Calculated properties

r²SCAN+rVV10 run on C18H16AuCl2N2P (P-1) finished: Bader partial charge averaged over N sites = -1.31 e, Bader partial charge averaged over H sites = 0.10 e, Bader partial charge averaged over Au sites = 0.07 e, Bader partial charge averaged over C sites = -0.01 e, Bader partial charge averaged over P sites = 1.95 e, Bader partial charge averaged over Cl sites = -0.42 e
r²SCAN run on Ga2ZrHf2 (P4/mbm) finished: Bader partial charge averaged over Hf sites = 1.10 e, Bader partial charge averaged over Zr sites = 0.93 e, Bader partial charge averaged over Ga sites = -1.56 e